Computed values

When HfTiBS (P-3m1, trigonal) is calculated with r2SCAN+SOC, the unit-cell volume is 116.7 Å³ and the number of atoms in the cell is 8.
We ran PBEsol on ZnInAlSeTe3 (P1) and found that its unit-cell volume is 208.2 Å³, its number of formula units Z is 1 and its volume per atom is 29.74 Å³.
We ran SG4 on LaNi4Ge (Cmmm) and found that its unit-cell volume (Z = 2) is 171.2 Å³.
We ran PBEsol on TiP (P-6m2, hexagonal) and found that its unit-cell volume (Z = 1) is 30.66 Å³.
When Ta2BP (P63/mmc) is calculated with r²SCAN, the unit-cell volume (Z = 2) is 111.7 Å³ and the volume per atom is 13.96 Å³.
When MgZn7SSe7 (P3m1, trigonal) is calculated with PET-MAD-S 1.6 (machine-learned potential), the unit-cell volume (16 atoms) is 364.6 Å³ and the volume per atom is 22.79 Å³.
When V (Im-3m, cubic) is calculated with r²SCAN, the unit-cell volume (2 atoms) is 26.55 Å³ and the volume per atom is 13.28 Å³.
When SrHfSi3O9 (P-6c2, hexagonal) is calculated with PBEsol, the unit-cell volume is 380.0 Å³ and the number of formula units Z is 2.
We ran HSE06 on BaMnAs (P4/nmm, tetragonal) (remark: doubtful: it relaxed to a cell whose proportions differ from the given one's by over 8%) and found that its unit-cell volume (6 atoms) is 185.9 Å³.
We ran r²SCAN on TaVPt2 (P4/mmm) and found that its unit-cell volume is 182.4 Å³ and its number of formula units Z is 3.
When Sr2CaSnH2 (Cmcm, orthorhombic) is calculated with r2SCAN+rVV10, the unit-cell volume is 601.4 Å³ and the number of formula units Z is 4.
We ran PET-OMAD-S (machine-learned potential) on In4Al2P5As (P3m1) and found that its unit-cell volume (Z = 1) is 289.1 Å³.
We ran r2SCAN+rVV10 on Rh2NiCu4 (I4/mmm) and found that its unit-cell volume (14 atoms) is 185.7 Å³ and its volume per atom is 13.26 Å³.
We ran r2SCAN+rVV10 on NbBSe (R-3m, rhombohedral) and found that its unit-cell volume (hexagonal axes) is 272.4 Å³, its number of formula units Z is 6 and its volume per atom is 15.14 Å³.
We ran PET-OMat-S (machine-learned potential) on Zn2SeTe (P3m1, trigonal) and found that its unit-cell volume is 106.4 Å³ and its number of atoms in the cell is 4.
We ran MACE-MPA-0 (machine-learned potential) on Sc6CoNi3Zn2 (I4mm, tetragonal) and found that its unit-cell volume is 401.6 Å³, its number of atoms in the cell is 24 and its volume per atom is 16.73 Å³.
When rocksalt GeS (Fm-3m, cubic) is calculated with rSCAN, the unit-cell volume is 155.8 Å³ and the number of formula units Z is 4.
We ran r²SCAN on NbW2CN2 (Amm2) and found that its unit-cell volume is 126.1 Å³ and its number of formula units Z is 2.
We ran r²SCAN on RhSn (P63/mmc, hexagonal) and found that its unit-cell volume (4 atoms) is 76.16 Å³.
When KSr4Co10As10 (I4/m) is calculated with PBE, the unit-cell volume is 930.5 Å³ and the number of atoms in the cell is 50.
When CsCl-type ScPt is calculated with LDA, the unit-cell volume (Z = 1) is 33.55 Å³.
We ran r²SCAN on Y5Co2Ag (I4/mcm, tetragonal) and found that its unit-cell volume is 768.3 Å³ and its number of formula units Z is 4.
When Y3Fe7Ni2 (R-3m) is calculated with r²SCAN, the unit-cell volume (hexagonal axes, Z = 3) is 557.3 Å³ and the volume per atom is 15.48 Å³.
We ran PET-OMat-S (machine-learned potential) on α-ZnP2 and found that its unit-cell volume is 485.1 Å³ and its number of atoms in the cell is 24.
When MgGa2SnN4 (Pc, monoclinic) is calculated with r2SCAN+rVV10, the unit-cell volume is 199.5 Å³ and the number of formula units Z is 2.
When MgB12H9 (P-3m1, trigonal) is calculated with r²SCAN, the unit-cell volume is 465.1 Å³ and the number of atoms in the cell is 44.
When HfZrRe2Si2 (P-62m, hexagonal) is calculated with SevenNet-l3i5 (machine-learned potential), the unit-cell volume is 289.8 Å³, the number of atoms in the cell is 18 and the volume per atom is 16.10 Å³.
When Fe2PtPd (I4/mmm, tetragonal) is calculated with EAM (force field), the unit-cell volume (8 atoms) is 103.9 Å³ and the volume per atom is 12.98 Å³.
We ran PBE+D3 on wurtzite GaSb and found that its unit-cell volume (4 atoms) is 117.2 Å³.
We ran HSE06 on YScAl4 (F-43m) and found that its unit-cell volume (24 atoms) is 460.5 Å³ and its volume per atom is 19.19 Å³.
We ran r²SCAN on GdAlO3 perovskite and found that its unit-cell volume is 207.4 Å³ and its number of atoms in the cell is 20.
We ran PBEsol on BaLaO6I (P312, trigonal) and found that its unit-cell volume (9 atoms) is 157.8 Å³.